DFT results

Rh2AuGa2 (P4/mbm)
functional: r²SCAN
E_above_hull: 106 meV atom⁻¹
cohesive energy per atom: 4.47 eV/atom
DOS at the Fermi level: 0.42 per eV per atom
bare electronic specific heat coefficient γ: 4.90 mJ/(mol K²)
crystal density: 12.2 g cm⁻³
spin-orbit-corrected formation energy per atom: -0.475 eV/atom

Yb4Ni2C5 (Pmm2)
functional: r²SCAN
E_above_hull: 51 meV atom⁻¹
cohesive energy per atom: 5.33 eV/atom
DOS at the Fermi level: 1.57 per eV per atom
bare electronic specific heat coefficient γ: 40.7 mJ/(mol K²)
crystal density: 9.53 g cm⁻³

Sc5TiPd6 (Immm)
functional: r²SCAN
E_above_hull: 29 meV atom⁻¹
cohesive energy per atom: 4.94 eV/atom
DOS at the Fermi level: 0.76 per eV per atom
bare electronic specific heat coefficient γ: 21.5 mJ/(mol K²)
crystal density: 7.18 g cm⁻³

NiPt12O16 (P-1)
functional: r2SCAN+U
E_above_hull: 0.0 meV atom⁻¹
DOS at the Fermi level: 0.33 per eV per atom
bare electronic specific heat coefficient γ: 22.6 mJ/(mol K²)
crystal density: 12.44 g cm⁻³
spin-orbit-corrected formation energy per atom: -0.694 eV/atom

Zr3NbO (Pm-3m)
functional: r²SCAN
E_above_hull: 96 meV atom⁻¹
cohesive energy per atom: 6.39 eV/atom
DOS at the Fermi level: 0.54 per eV per atom
bare electronic specific heat coefficient γ: 6.40 mJ/(mol K²)
crystal density: 7.03 g cm⁻³

Sr2MgAg3As4 (P-4m2)
functional: r²SCAN
E_above_hull: 82 meV atom⁻¹
cohesive energy per atom: 3.17 eV/atom
DOS at the Fermi level: 0.13 per eV per atom
bare electronic specific heat coefficient γ: 3.1 mJ/(mol K²)
crystal density: 6.05 g cm⁻³

YNi2Al3 (P6/mmm)
functional: r²SCAN
E_above_hull: 0.0 meV atom⁻¹
cohesive energy per atom: 4.72 eV/atom
DOS at the Fermi level: 0.36 per eV per atom
bare electronic specific heat coefficient γ: 5.10 mJ/(mol K²)
crystal density: 5.07 g cm⁻³

Pt12AgSn3 (P4/mmm)
functional: r²SCAN
E_above_hull: 21 meV atom⁻¹
cohesive energy per atom: 5.33 eV/atom
DOS at the Fermi level: 0.66 per eV per atom
bare electronic specific heat coefficient γ: 25.0 mJ/(mol K²)
crystal density: 18.04 g cm⁻³
spin-orbit-corrected formation energy per atom: -0.252 eV/atom

MnSbS2 (R-3m)
functional: r²SCAN
E_above_hull: 144 meV atom⁻¹
cohesive energy per atom: 3.46 eV/atom
DOS at the Fermi level: 0.47 per eV per atom
bare electronic specific heat coefficient γ: 4.40 mJ/(mol K²)
crystal density: 4.67 g cm⁻³
spin-orbit-corrected formation energy per atom: -0.541 eV/atom

HfTiAuN (Cmcm)
functional: r²SCAN
E_above_hull: 0.0 meV atom⁻¹
cohesive energy per atom: 6.13 eV/atom
DOS at the Fermi level: 0.28 per eV per atom
bare electronic specific heat coefficient γ: 2.68 mJ/(mol K²)
crystal density: 12.64 g cm⁻³
spin-orbit-corrected formation energy per atom: -1.337 eV/atom

Y6P2NS3 (C2/m)
functional: r²SCAN
E_above_hull: 55 meV atom⁻¹
cohesive energy per atom: 5.84 eV/atom
DOS at the Fermi level: 0.30 per eV per atom
bare electronic specific heat coefficient γ: 8.5 mJ/(mol K²)
crystal density: 4.71 g cm⁻³

Cu5AgAl2 (Pbam)
functional: r²SCAN
E_above_hull: 70 meV atom⁻¹
cohesive energy per atom: 3.81 eV/atom
DOS at the Fermi level: 0.29 per eV per atom
bare electronic specific heat coefficient γ: 5.36 mJ/(mol K²)
crystal density: 7.74 g cm⁻³

HgSn3SbP (P21/m)
functional: r2SCAN+rVV10
E_above_hull: 83 meV atom⁻¹
cohesive energy per atom: 2.86 eV/atom
DOS at the Fermi level: 0.30 per eV per atom
bare electronic specific heat coefficient γ: 4.26 mJ/(mol K²)
crystal density: 7.26 g cm⁻³
spin-orbit-corrected formation energy per atom: 0.058 eV/atom

LaYCo2 (Amm2)
functional: r²SCAN
E_above_hull: 90 meV atom⁻¹
cohesive energy per atom: 4.39 eV/atom
DOS at the Fermi level: 0.28 per eV per atom
bare electronic specific heat coefficient γ: 2.68 mJ/(mol K²)
crystal density: 6.25 g cm⁻³

YFeSn3 (Amm2)
functional: r²SCAN
E_above_hull: 171 meV atom⁻¹
cohesive energy per atom: 3.93 eV/atom
DOS at the Fermi level: 0.43 per eV per atom
bare electronic specific heat coefficient γ: 5.00 mJ/(mol K²)
crystal density: 6.90 g cm⁻³
spin-orbit-corrected formation energy per atom: -0.214 eV/atom

Ba2BiO4 (I4/mmm)
functional: r²SCAN
E_above_hull: 8 meV atom⁻¹
cohesive energy per atom: 4.76 eV/atom
DOS at the Fermi level: 0.11 per eV per atom
bare electronic specific heat coefficient γ: 1.75 mJ/(mol K²)
crystal density: 7.08 g cm⁻³
spin-orbit-corrected formation energy per atom: -2.157 eV/atom